crystal  space group  system  method  result
FeMnLaCaO6  Pc  -  HSE06  calculated energy band gap 2.6 eV
MgRbCl3  Pm-3m  (110)-plane biaxial strain: -0.5%  PBEsol+D3  min. optical phonon freq. at Γ (imag. as negative) 81.92 cm^-1
UGeO4  I41/a  -  r2SCAN  calculated largest spacing between adjacent energy levels near the Fermi level 2.208 eV; calculated energy gap between occupied and unoccupied states 0.000 eV
Zn4Cu2La3  C2/m  -  vdW-DF3-opt2  electronic density of states near the Fermi level (within about 0.2 eV) 0.873 states/eV per atom
GaHg2CuS4  I-4  V(Ga) defect, growth conditions giving the lowest defect formation energy  r2SCAN with HSE06 band edges  charge-state +1 formation energy (EF at the VB maximum) 1.59 eV; charge-state -1 formation energy (EF at the VB maximum) 2.61 eV; charge-state -3 formation energy (EF at the VB maximum) 4.04 eV
In4AgSr  Cmcm  -  r2SCAN  density of states at the Fermi level 0.30 per eV per atom
MnSrF6(11-20) surface  R-3m  terminated by 2 F over SrMnF2, from the bulk band edges  HSE06  surface ionization potential 10.8 eV
C7H13N3  P-1  -  r2SCAN+rVV10  electron m* at 3° relative to [111] 1.2 m₀; electron m* at 19° relative to [11−1] 1.5 m₀; electron m* at 24° relative to [1−10] 2.8 m₀